DFT results

Within DFT-r2SCAN, MgPd6In (P-6m2) is found to have an interband ε2 averaged over 800–2500 nm of 35.

Within DFT-r2SCAN, rutile rhodium dioxide is found to have an interband ε2 averaged over 800–2500 nm of 11.

Ti4Ni2As3 (Amm2) was studied in DFT-r2SCAN, where its interband ε2 averaged over 800–2500 nm equals 39.

ScTa6C3S6 (C2/m, monoclinic) was studied in DFT-r2SCAN, where its interband ε2 averaged over 800–2500 nm equals 14.

LaNiRhSnAs (P4/nmm) was studied in DFT-r2SCAN, where its interband ε2 averaged over 800–2500 nm equals 34.

Zr2Ni4AlSi3 (P-4m2, tetragonal) was studied in DFT-r2SCAN, where its interband ε2 averaged over 800–2500 nm equals 28.

Within DFT-r2SCAN, LuIrSi (Pnma, orthorhombic) is found to have an interband ε2 averaged over 800–2500 nm of 20.

Within DFT-r2SCAN, Sc6BiP2Se3 (C2/m, monoclinic) is found to have an interband ε2 averaged over 800–2500 nm of 17.

Within DFT-r2SCAN, Zr4Ge2CN (P-3m1, trigonal) is found to have an interband ε2 averaged over 800–2500 nm of 28.

Within DFT-r2SCAN, Ti6FeSb2 (P-62m) is found to have an interband ε2 averaged over 800–2500 nm of 36.

Ca3IrIn3Ge2 (P-62m) was studied in DFT-r2SCAN, where its interband ε2 averaged over 800–2500 nm equals 17.

Ti5Si2P (I4/mcm, tetragonal) was studied in DFT-r2SCAN, where its interband ε2 averaged over 800–2500 nm equals 32.

Within DFT-r2SCAN, Zr2Ti3Ir (P63/mmc, hexagonal) is found to have an interband ε2 averaged over 800–2500 nm of 58.

La2Pt3Si5 (Ibam, orthorhombic) was studied in DFT-r2SCAN, where its interband ε2 averaged over 800–2500 nm equals 33.

Zr3NiIrAuAl3 (P-6) was studied in DFT-r2SCAN, where its interband ε2 averaged over 800–2500 nm equals 33.

Within DFT-r2SCAN, Ti5Si2As (I4/mcm, tetragonal) is found to have an interband ε2 averaged over 800–2500 nm of 31.